Computed values

ZrNbSi2Sb2 [P4mm] by WC -> unit cell volume (Z = 1) 113.1 Å³
Rb2Li2GeO4 [P-1] by DFT-HSE06 -> conventional cell volume 272.7 Å³, number of formula units Z 2, volume per atom 15.15 Å³
TaNbCo6 [P4/mmm] by WC -> unit cell volume 93.05 Å³, number of formula units Z 1
Nb4B3C [Cmcm] by DFT-PBE -> unit cell volume 368.3 Å³, number of formula units Z 4